{"compound": "trigonal LiVFe2Si2", "space_group": "P-3m1, trigonal", "method": "r²SCAN", "conventional cell volume [Å³]": 69.48, "number of formula units Z": 1}
{"compound": "tetragonal NdIrSi3", "space_group": "I4mm, tetragonal", "method": "r²SCAN", "unit-cell volume (10 atoms) [Å³]": 177.0}
{"compound": "hexagonal HfTi2S3", "space_group": "P-62c, hexagonal", "method": "HSE", "cell volume V [Å³]": 185.4, "number of atoms in the cell": 12}
{"compound": "Ta", "space_group": "Im-3m", "method": "DFT-LDA", "unit cell volume (2 atoms) [Å³]": 34.67}
{"compound": "tetragonal Zr2TaVN2", "space_group": "P4mm, tetragonal", "method": "GGA-PBEsol", "unit cell volume (6 atoms) [Å³]": 79.92}
{"compound": "orthorhombic Hf3WO8", "space_group": "C222, orthorhombic", "method": "GGA-PBEsol", "unit cell volume [Å³]": 322.4, "number of formula units Z": 2}
{"compound": "orthorhombic V3SiB4", "space_group": "Pmmm, orthorhombic", "method": "r²SCAN", "unit cell volume (8 atoms) [Å³]": 70.64}
{"compound": "rhombohedral BaSn2I6", "space_group": "R-3m, rhombohedral", "method": "r²SCAN+rVV10", "unit cell volume (hexagonal axes, 27 atoms) [Å³]": 1187, "volume per atom [Å³]": 43.97}
{"compound": "triclinic ordered Ta0.25Nb0.75Ir2", "space_group": "P1, triclinic", "method": "GGA-PBEsol", "cell volume V (12 atoms) [Å³]": 181.2}
{"compound": "rhombohedral indium(II) telluride", "space_group": "R3m, rhombohedral", "method": "PBE+D3(BJ)", "unit cell volume (hexagonal axes) [Å³]": 422.0, "number of atoms in the cell": 12}
{"compound": "tetragonal Cd2HgS3", "space_group": "P-4m2, tetragonal", "method": "PET-OMat-S (machine-learned potential)", "unit cell volume (Z = 2) [Å³]": 317.0, "volume per atom [Å³]": 26.42}
{"compound": "trigonal CsRbMgCrH6", "space_group": "P3m1, trigonal", "method": "SevenNet-l3i5 (machine-learned potential)", "volume of the unit cell (10 atoms) [Å³]": 173.4}
{"compound": "ThCr2Si2-type BaZn2P2", "method": "GGA-PBE", "unit cell volume [Å³]": 215.2, "number of atoms in the cell": 10, "volume per atom [Å³]": 21.52}
{"compound": "triclinic NaZn7Ge8As15Se", "space_group": "P1, triclinic", "method": "r²SCAN", "conventional cell volume (Z = 1) [Å³]": 736.6}
{"compound": "AgVO3·H2O", "space_group": "Pnma", "method": "r²SCAN+rVV10", "unit cell volume (Z = 4) [Å³]": 372.8}
{"compound": "trigonal IrNi3Pt6Al2", "space_group": "P3m1, trigonal", "method": "r²SCAN", "cell volume (12 atoms) [Å³]": 168.1}